DFT results

Task: estimate the PBEsol result for TiNi2Si6 in P-3m1.
Answer: unit cell volume 125.8 Å³ and number of formula units Z 1

Task: estimate the r2SCAN result for SnGa4S7 in Pc, #7.
Answer: conventional cell volume (Z = 2) 564.0 Å³ and volume per atom 23.50 Å³

Task: estimate the r2SCAN result for In2Al5Sb4As3 in R3m.
Answer: unit cell volume (hexagonal axes) 1183 Å³ and number of formula units Z 3

Q: What does SevenNet-l3i5 (machine-learned potential) give for Ru3WGe4 in R3, #146?
A: The unit cell volume (hexagonal axes, Z = 3) is 359.9 Å³ and the volume per atom is 15.00 Å³.

Task: estimate the r2SCAN+D3 result for Ba2BiFeS5 in Pnma.
Answer: volume of the unit cell (36 atoms) 952.6 Å³

Task: estimate the PET-OMat-S (machine-learned potential) result for ReSnS4 in Pmma, #51 (remark: doubtful: the cells may differ in a second way, such as a distortion that only some of them made, so their differences needn't come from the stated change).
Answer: conventional cell volume (Z = 2) 253.7 Å³

Q: What does r2SCAN give for V3In2Sn5 in P4/mbm?
A: The unit cell volume (80 atoms) is 1754 Å³.

Q: What does r2SCAN give for Mo3W2Ta3 in Immm, #71?
A: The unit cell volume (Z = 2) is 263.8 Å³.

Task: estimate the PBEsol result for GaNi2Hf2Sb in I-42d, #122.
Answer: cell volume V (24 atoms) 417.2 Å³

Q: What does PBEsol give for SbAl2B2As5 in R3m, #160?
A: The volume of the conventional unit cell (hexagonal axes) is 604.1 Å³, the number of atoms in the cell is 30 and the volume per atom is 20.14 Å³.

Q: What does SevenNet-l3i5 (machine-learned potential) give for PtRu4Ti in F-43m, #216?
A: The unit cell volume is 367.6 Å³, the number of formula units Z is 4 and the volume per atom is 15.31 Å³.

Task: estimate the HSEsol result for ordered InTe0.5Se0.5 in R3m, #160.
Answer: volume of the conventional unit cell (hexagonal axes) 387.6 Å³ and number of atoms in the cell 12

Task: estimate the PBEsol result for PdHfGe in Pnma, #62.
Answer: unit cell volume 197.3 Å³ and number of atoms in the cell 12

Q: What does PBEsol give for ScLiO2 in R-3m, #166?
A: The unit-cell volume (hexagonal axes) is 148.8 Å³, the number of atoms in the cell is 12 and the volume per atom is 12.40 Å³.

Q: What does PBEsol give for MnAu4S4 in I-42m, #121?
A: The conventional cell volume (Z = 2) is 366.5 Å³.

Q: What does LDA give for Al3Ga3N4Sb2 in P3m1, #156?
A: The volume of the unit cell is 179.2 Å³ and the number of formula units Z is 1.